First-principles data

At the r2SCAN+U level, Na3GdMn3O3(AsO4)3 (space group P63/m) shows a formation energy of -2.1 eV/atom.

At the r2SCAN+U level, Li2CuCoF6 (space group P21/c) shows a formation energy of -2.5 eV/atom.

According to DFT-PBEsol, YHf3N4 (space group R-3m) has a formation energy of -1.9 eV/atom.

According to DFT-r2SCAN, hexagonal zirconium monoxide has a formation energy of -2.9 eV/atom.

According to DFT-HSE06, Ge3Sc2SeTe5 (space group R3m) (remark: doubtful: it includes the strain energy of another functional's geometry) has a formation energy of -0.7 eV/atom.

According to DFT-r2SCAN, Ga2GeO4F2 (space group Pnma) has a formation energy of -2.3 eV/atom.

At the r2SCAN+U level, MnPdSO6 (space group P-31c) shows a formation energy of -1.1 eV/atom.

According to DFT-r2SCAN, SrB2S4 (space group I4/m) has a formation energy of -1.0 eV/atom.

At the r2SCAN+rVV10 level, C21H14N2O3 (space group P-1) shows a formation energy of -0.1 eV/atom.

At the DFT-r2SCAN level, LaAgZn2 (space group Fm-3m) shows a formation energy of -0.3 eV/atom.

According to DFT-r2SCAN, Pd13Te3 (space group Fd-3m) has a formation energy of -0.2 eV/atom.

At the r2SCAN+rVV10 level, CsCeMnTe3 (space group Cmcm) shows a formation energy of -1.3 eV/atom.